Calculated properties

Within DFT (r2SCAN), CrV (#221) is found to have a log moment slope with log volume of 4.12 and a hydrostatic bulk modulus of 135 GPa.
silver metavanadate (AgVO$_3$) (#148) was studied in DFT (r2SCAN), where its highest phonon frequency equals 809 cm-1, its highest longitudinal phonon frequency at gamma equals 809 cm-1, its mean phonon frequency equals 340 cm-1, its Debye temperature of the mean phonon frequency equals 653 K, its widest phonon gap equals 25 cm-1 and its zero point energy equals 63.3 meV/atom.
Within r2SCAN with spin–orbit coupling, C$_6$H$_{14}$ClNO (#4) is found to have a r2SCAN gap with the coupling of 5.74 eV.
IrPtBaO$_6$ (#149) was studied in GW (G₀W₀@r2SCAN), where its quasiparticle weight at valence top equals 0.69 and its quasiparticle weight at conduction bottom equals 0.68.
NiFeP$_2$O$_8$ (#146) was studied in hybrid DFT (HSE06), where its sizes of the largest moments within atomic spheres (Fe) equals 4.14 μB, its sizes of the largest moments within atomic spheres (Ni) equals 1.80 μB and its sizes of the largest moments within atomic spheres (O) equals 0.41 μB.
MoSi2-type AlCr$_2$ (+2% uniaxial strain parallel to [100]) was studied in SCAN, where its volume equals 12.3 Å³/atom.
CdSn$_2$MgTe$_4$ (#10) was studied in DFT (PBEsol), where its shear modulus (Hill average) equals 22.38 GPa, its Young's modulus (Hill average) equals 58.30 GPa, its Poisson's ratio (Hill average) equals 0.302, its longitudinal speed of sound in a polycrystal equals 3.528 km/s, its transverse speed of sound in a polycrystal equals 1.877 km/s and its elastic Debye temperature equals 203.5 K.
A sheet of In3GaSe3S was studied in HISS, where its calculated widest gap near the Fermi level equals 2.730 eV and its calculated gap between filled and empty levels equals 2.730 eV.
Zn$_2$Pd$_5$ (#15) was studied in DFT (r2SCAN), where its absorption of a small sphere in water (400 to 700 nm) equals 18 μm²/μm³ and its absorption of a small sphere in water (700 to 1350 nm) equals 4.2 μm²/μm³.
MnP-type ruthenium monophosphide was studied in DFT (r2SCAN), where its largest spin moment within a sphere equals 0.25 μB and its best other order less best altermagnet equals -8.4 meV per magnetic atom.
Within DFT (r2SCAN), X1-LSO is found to have an electronic permittivity of 3.50, an ionic permittivity of 7.92, a refractive index of 1.87, a birefringence of 0.025, a reflectance below the gap of 0.092 and an electronic polarisability of 10.5 Å³ per formula unit. Experimentally, Lu2SiO5 (C2/c) has a refractive index of 1.82.
Ru$_2$Ti (#187) was studied in DFT (PBEsol), where its lowest optical phonon at the zone centre (negative if imaginary) equals -84.19 cm⁻¹.